r²SCAN+rVV10 predicts that SnSO4 (P-1) has a total spin moment of 0.00 μB/formula unit.
r²SCAN predicts that Mn2Sr2O5 (Pbam, No. 55) has a total spin moment of 0.00 μB/formula unit.
r²SCAN+rVV10 predicts that GdCI (C2/m) has a total spin moment of 0.00 μB/formula unit.
HSEsol gives BiAl7Ga8As8P8 (P1, No. 1) a total spin moment of 0.00 μB/formula unit.
r²SCAN+rVV10 gives CsRbTe (P4/nmm) a total spin moment of 0.00 μB/formula unit.
r²SCAN+D4 predicts that TaSe5 (Cmcm, No. 63) has a total spin moment of 0.00 μB/formula unit.
r²SCAN gives PdPr2PbO7 (Imma, No. 74) (remark: 4f moments left out) a total spin moment of 0.00 μB/formula unit.
r²SCAN+U predicts that CrVMoO6 (Pmn21) has a total spin moment of 5.00 μB/formula unit.
HSE predicts that GaGd3O (Pm-3m, No. 221) (remark: doubtful: the run may have ended in a false, metastable or unconverged electronic or spin state; other calculations of this phase find no net moment) has a total spin moment of 21.96 μB/formula unit.
r²SCAN gives InCo6Fe5 (C2/m, No. 12) (remark: another spin order may be lower) a total spin moment of 24.96 μB/formula unit.
r²SCAN+U predicts that UNaRb2F8 (I-4m2, No. 119) has a total spin moment of 1.00 μB/formula unit.
r²SCAN+rVV10 gives NbMoSeTe3 (P3m1, No. 156) (remark: another spin order may be lower) a total spin moment of 0.85 μB/formula unit.
r²SCAN gives KNaGaAlF6 (R3m) a total spin moment of 0.00 μB/formula unit.
r²SCAN predicts that FeLiS2O8 (P21, No. 4) has a total spin moment of 0.00 μB/formula unit.
GGA-PBEsol predicts that BiAcRa2O6 (Fm-3m, No. 225) has a total spin moment of 0.00 μB/formula unit.
r²SCAN predicts that GaTl2Pt2 (P-3m1, No. 164) has a total spin moment of 0.00 μB/formula unit.
rev-vdW-DF2+SOC predicts that MnRbP (P4/nmm, No. 129) has a total spin moment of 0.00 μB/formula unit.
r²SCAN+rVV10 gives CdCs2SiO4 (C2221, No. 20) a total spin moment of 0.00 μB/formula unit.
r²SCAN predicts that Ga4Fe3Si (P-1, No. 2) has a total spin moment of 0.00 μB/formula unit.
r²SCAN gives Hf5Te4 (I4/m) a total spin moment of 0.00 μB/formula unit.
mBEEF predicts that WRu (Pm-3m) (remark: another spin order may be lower) has a total spin moment of 0.94 μB/formula unit.
r²SCAN predicts that Fe2Co2PtNi (P4/mmm) (remark: another spin order may be lower) has a total spin moment of 10.97 μB/formula unit.
r²SCAN+rVV10 predicts that MgBaI4 (I-42m, No. 121) has a total spin moment of 0.00 μB/formula unit.
HSE06+D3 gives BiLu2CsSe6 (Cm, No. 8) a total spin moment of 0.00 μB/formula unit.